First-principles data

We ran r²SCAN+SOC on As2Se2S (space group R3m) (remark: The undoped crystal's own electrons and holes change the coefficient by 10 μV/K or more up to 10¹⁸ per cm³ at 600 K and up to 10¹⁹ at 900 K, and the second set's often at heavier doping and lower temperature too. Those values hang on the gap, and on giving electrons and holes the same relaxation time. r2SCAN usually makes a gap too narrow. HSE06 gives these bands a gap of 0.97 eV) and found that its intrinsic electrical conductivity divided by the relaxation time at 600 K is 0.012 ×10¹⁸ per Ω m s and its intrinsic electrical conductivity divided by the relaxation time at 900 K is 0.23 ×10¹⁸ per Ω m s.
We ran r2SCAN meta-GGA on orthorhombic scandium(III) selenide (space group Fddd) and found that its effective mass of electrons is 0.48 m0.
We ran r2SCAN meta-GGA on Cu3TaSSe3 (space group R3m) and found that its lowest zone-centre optic mode frequency (negative when imaginary) is 75.57 1/cm, its mean κ<sub>lat</sub> (T = 300 K) is 5.076 W/mK, its basal-plane (⊥ c) lattice thermal conductivity at T = 300 K is 5.137 W/mK, its κ<sub>L</sub>,c(300 K) is 4.954 W/mK and its average κ<sub>L</sub> at 300 K (isotopically pure) is 5.137 W/mK.
When monoclinic PaCu<sub>2</sub>Cs<sub>2</sub>S<sub>4</sub> (space group C2/m) is calculated with r²SCAN+rVV10, the distance to the convex hull is 0.0 meV/atom, the E<sub>coh</sub> per atom is 4.56 eV per atom, the calculated density is 5.68 g/cc and the formation energy E<sub>f</sub> calculated with spin–orbit coupling (SOC) is -1.341 eV per atom.